According to vdW-DF-cx, AlCd$_3$Pt$_4$ (I4/mmm, No. 139) has a volume of the unit cell (16 atoms) of 260.1 Å³. According to r2SCAN, MnYb$_2$S$_4$ (Fd$\bar{3}$m, No. 227) has a volume of the unit cell of 1308 Å³, a number of atoms in the cell of 56 and a volume per atom of 23.35 Å³. According to MACE-MPA-0 (machine-learned potential), HfNbTi2O8 (Pmmm) has a volume of the unit cell of 140.1 Å³ and a number of formula units Z of 1. At the r2SCAN level, NbBO$_4$ (I4$_1$/a, No. 88) shows a volume of the unit cell of 196.1 Å³ and a number of atoms in the cell of 24.